{"compound": "Au2YLaSi2", "space_group": "P-3m1", "method": "r²SCAN", "colour CIELAB (L*)": 72, "colour CIELAB (a*)": 7, "colour CIELAB (b*)": 8, "colour CIELAB (C*)": 11}
{"compound": "ordered Hg0.75Zn0.25S", "space_group": "P-43m", "system": "substitutional lithium on the zinc site", "method": "HSE", "transition level above valence band (+1/-1) [eV]": 0.26, "transition level below conduction band (+1/-1) [eV]": 0.78}
{"compound": "Cu3Zn", "space_group": "I4/mmm", "system": "Au substituting for Cu (site 2 of 2), 1 in 24", "method": "SCAN+rVV10", "density of states within about 0.4 eV of the Fermi level [states/eV per atom]": 0.265}
{"compound": "La2TeS2", "space_group": "Immm", "method": "r2SCAN+rVV10", "mean phonon frequency (La) [cm-1]": 111, "mean phonon frequency (Te) [cm-1]": 79, "mean phonon frequency (S) [cm-1]": 214}
{"compound": "zinc-blende gallium bismide", "space_group": "F-43m", "method": "HSE", "density of states within about 0.4 eV of the Fermi level [states/eV per atom]": 0.053}
{"compound": "NiSb/InAlAs2 (110)", "method": "r2SCAN with HSE06 band edges", "remark": "this method failed a lab check: a barrier's change between two contacts on one III–V crystal; this method failed a lab check: a barrier's change between two nitrides or other such compounds on Si or Ge", "electron barrier [eV]": 0.62, "hole barrier [eV]": 0.74}
{"compound": "Fe7Pb7F34", "space_group": "P-1", "method": "r2SCAN+U", "electrons per atom (filled shells, F 2p)": 5.7, "band centre from the valence band top (filled shells, F 2p) [eV]": -5.04}
{"compound": "monoclinic LaNbO4 (110) on an orthorhombic RuAs2 (001) substrate", "method": "r2SCAN+rVV10", "work of separation [J/m²]": 0.917, "shortest distance across [Å]": 2.10, "interface dipole [eV]": -1.63}